Computed values

At the DFT-r2SCAN level, Ba3InTe2O9 (P-3m1) shows a reflectance (450 nm) of 12 %, a reflectance (550 nm) of 22 %, a reflectance (633 nm) of 19 % and a reflectance (650 nm) of 19 %.

At the r2SCAN shifted to the HSE06 gap + SOC level, NaTlTeCl6 (P-31c) shows a theoretical onset above band gap of 0.05 eV, an onset of direct absorption at 10 per μm of 3.26 eV, a direct absorption at 589 nm of 0.00 per μm and an efficiency of an ideal solar cell 0.5 μm thick by direct absorption of 8.8 %.

At the DFT-r2SCAN level, GdBiCu2O2Se2 (P4mm) shows a net magnetic moment of 0.00 μB per atom.

According to DFT-r2SCAN, the (20-21) face of SrAu4Zn (P-6m2) has a surface energy of 0.79 J/m².